Crystal & Symmetry & Case & Theory & Single-atom nitrogen binding energy in the host [eV] & Effective volume of one added nitrogen atom [Å³] & ΔM_tot of the cell on adding one N atom [μ_B] \\
\hline
BaSrO2 & R-3m & interstitial N & DFT-r2SCAN & -3.19 & 15.3 & 1 \\